Computed values

Task: estimate the DFT (r2SCAN) result for Sc3IrC4 (C2/m).
Answer: unit-cell volume 371.5 Å³, number of formula units Z 4 and volume per atom 11.61 Å³

Task: estimate the SevenNet-0 (machine-learned potential) result for Fe3MnPtNi7 (Pmmm, no. 47).
Answer: unit cell volume 139.7 Å³ and number of atoms in the cell 12

Q: What does MEAM (force field) give for MnCoFe2 (P4/mmm)?
A: The unit cell volume (Z = 1) is 47.15 Å³ and the volume per atom is 11.79 Å³.

Q: What does DFT (r2SCAN) give for Sr6CoInSi (Immm)?
A: The conventional cell volume is 1322 Å³ and the number of formula units Z is 4.

Q: What does r2SCAN+rVV10 give for Cs4SnGe3Cl12 (Im-3m)?
A: The cell volume V is 1196 Å³ and the number of formula units Z is 2.

Q: What does PBE+U give for VTaO4 (I41md)?
A: The volume of the unit cell (24 atoms) is 276.7 Å³.

Task: estimate the hybrid DFT (HSE06) result for BaMg2H6 (P4/mmm, no. 123).
Answer: unit cell volume 124.0 Å³, number of atoms in the cell 9 and volume per atom 13.78 Å³

Task: estimate the LAK result for Sc3NiGa3Si2 (P-62m).
Answer: unit cell volume 149.4 Å³ and number of formula units Z 1

Q: What does hybrid DFT (HSE06) give for MgBeCdSe3 (Cc, no. 9)?
A: The unit cell volume (24 atoms) is 563.3 Å³ and the volume per atom is 23.47 Å³.

Q: What does Stillinger-Weber (force field) give for Cd8S4Te3Se (P3m1, no. 156)?
A: The unit cell volume is 453.9 Å³ and the number of formula units Z is 1.

Task: estimate the PET-MAD-S 1.6 (machine-learned potential) result for ordered Mg0.1Zn0.3Cd0.6S0.2Te0.8 (P1, no. 1).
Answer: conventional cell volume (20 atoms) 613.3 Å³

Q: What does DFT (r2SCAN) give for Rb2LiYF6 (Fm-3m)?
A: The cell volume V is 620.1 Å³ and the number of formula units Z is 4.

Q: What does MACE-MPA-0 (machine-learned potential) give for AgMnS2 (P63/mmc)?
A: The cell volume V is 146.5 Å³ and the number of atoms in the cell is 8.

Task: estimate the hybrid DFT (HSE06) result for Ca3IrC4 (C2/m, no. 12).
Answer: unit cell volume (16 atoms) 259.3 Å³

Task: estimate the PET-OMat-S (machine-learned potential) result for NiPdCu2In2 (P-6m2, no. 187).
Answer: conventional cell volume 93.98 Å³, number of formula units Z 1 and volume per atom 15.66 Å³

Q: What does r2SCAN+rVV10 give for Ba5InI4 (I4/m, no. 87)?
A: The volume of the conventional unit cell (Z = 2) is 875.8 Å³.

Task: estimate the PET-MAD-S 1.6 (machine-learned potential) result for PtAu2 (I4/mmm, no. 139).
Answer: unit cell volume 101.4 Å³ and number of formula units Z 2

Q: What does HSEsol give for TaVSn2 (Imm2)?
A: The conventional cell volume is 500.3 Å³ and the number of atoms in the cell is 24.

Task: estimate the DFT (r2SCAN) result for Zn32SiTe31 (P-4m2, no. 115).
Answer: unit cell volume 1813 Å³ and number of atoms in the cell 64

Task: estimate the Tersoff (force field) result for ZnO (F-43m).
Answer: cell volume V (Z = 4) 94.33 Å³

Task: estimate the hybrid DFT (HSE06) result for KScTe2 (R-3m, no. 166).
Answer: volume of the unit cell (hexagonal axes) 390.2 Å³ and number of formula units Z 3

Q: What does DFT-PBEsol give for TiNb5W2Co4 (I4/mmm, no. 139)?
A: The conventional cell volume is 350.9 Å³ and the number of formula units Z is 2.

Q: What does DFT (r2SCAN) give for Ca2PdZrO6 (P21, no. 4)?
A: The unit cell volume is 486.0 Å³ and the number of formula units Z is 4.

Task: estimate the DFT (r2SCAN) result for WP2 (Cmc21, no. 36).
Answer: volume of the unit cell (12 atoms) 177.5 Å³